formula & space group & case & method & remark & formation energy [eV] \\
\hline
CdHg$_6$MgSe$_8$ & Amm2 & neutral vacancy on the Se sublattice (next to 1 Cd and 3 Hg), 32 atoms per supercell, pure elements as reference & MACE-MPA-0 (machine-learned potential) & - & 1.28 \\
Sn$_5$Te$_6$ & R$\bar{3}$m & neutral vacancy on the Sn sublattice, Wyckoff 3a, (x, y, z) = (0, 0, 0), Sn-rich chemical potentials & r2SCAN+rVV10 & - & 0.82 \\
Ca2PtGe2 & C2/m & neutral Pt-on-Ge antisite (9-fold site), 30-atom cell, from the pure elements & MACE-MPA-0 (machine-learned potential) & - & -0.14 \\
Bi$_2$K$_2$Sc$_2$Se & I4/mmm & neutral vacancy on the Sc sublattice, 35 atoms per supercell, pure elements as reference & DFT (PBEsol) & doubtful: the cell, or its vacuum, may be too small for this result & 2.12 \\
La$_2$O$_5$Zr & Cmcm & neutral vacancy on the La sublattice, 32 atoms per supercell, pure elements as reference & SevenNet-0+D3(BJ) (machine-learned potential) & - & 11.85 \\
AsScSe & I4/mmm & neutral vacancy on the Sc sublattice, 30 atoms per supercell, pure elements as reference & mBEEF & doubtful: it includes the strain energy of another functional's geometry & 5.58 \\
VRh3 & Pm-3m & neutral Rh vacancy, Rh-rich & DFT (r2SCAN) & - & 2.85 \\
BrCs$_2$HfI$_5$ & I4mm & neutral I antisite on the Hf site, 36 atoms per supercell, pure elements as reference & DFT (PBEsol) & - & 6.08 \\
Pt$_3$S$_3$Se$_5$Sn & Pm & neutral vacancy on the S sublattice (next to 1 Pt and 2 Sn), 24 atoms per supercell, pure elements as reference & r2SCAN+D3(BJ) & - & 1.84 \\
CuCrSe2 & R3m & neutral Se vacancy, site 3a at 0 0 0.4, Se-rich & DFT (r2SCAN) & - & 2.49 \\
CoPTa & Pnma & neutral vacancy on the Co sublattice, cobalt-rich environment & DFT (r2SCAN) & - & 0.75 \\
CGaHf$_2$ & P6$_3$/mmc & neutral vacancy on the C sublattice, carbon-rich environment & DFT (r2SCAN) & - & 3.67 \\
AlLa$_2$O$_6$Sc & R3 & neutral O self-interstitial, 30 atoms per supercell, pure elements as reference & MACE-MPA-0 (machine-learned potential) & - & 0.15 \\
Cu$_2$GaHf$_2$InPd$_2$ & P$\bar{4}$m2 & neutral Hf antisite on the Cu site, 32 atoms per supercell, pure elements as reference & DFT (PBEsol) & - & 0.97 \\
ZrAu2 & I4/mmm & neutral Au vacancy, Au-rich & DFT (r2SCAN) & - & 1.51 \\
Sr3AuSn3 & P-1 & neutral Sr vacancy (7-fold site), 28-atom cell, from the pure elements & hybrid DFT (HSE06) & doubtful: it includes the strain energy of another functional's geometry & 2.77 \\
OSn$_2$Ti$_6$ & Fm$\bar{3}$m & neutral Ti self-interstitial, 36 atoms per supercell, pure elements as reference & DFT (r2SCAN) & - & 3.98 \\
Ba2Ga3Sn5 & P-4m2 & neutral Sn vacancy (site 3 of 4), 30-atom cell, from the pure elements & DFT (r2SCAN) & - & -0.08 \\
orthorhombic antiperovskite Ca$_3$OSi & Pnma & neutral vacancy on the Ca sublattice, Wyckoff position 4c at (-0.0, 0.25, 0.04), Ca-rich limit & DFT (r2SCAN) & - & 1.62 \\
Cu2Ta4O11 & C2/c & neutral O vacancy, O-rich & DFT (r2SCAN) & - & 4.85 \\
Ag$_6$AlCu$_5$ & Amm2 & neutral interstitial B atom, 36 atoms per supercell, pure elements as reference & PET-MAD-S 1.6 (machine-learned potential) & - & 1.37 \\
N$_3$ScY$_2$ & Cmc2$_1$ & neutral vacancy on the Y sublattice, 36 atoms per supercell, pure elements as reference & r2SCAN+D3(BJ) & - & 9.88 \\
Chevrel phase CaMo$_6$S$_8$ & - & neutral vacancy on the Mo sublattice, molybdenum-rich environment & DFT (r2SCAN) & - & 2.57 \\
Ti$_4$GeC$_2$P & P$\bar{6}$m2, #187 & $\mathrm{C_{i}}^{0}$ center, supercell size: 32 atoms, reference: pure elements & SevenNet-0 (machine-learned potential) & - & 2.10 \\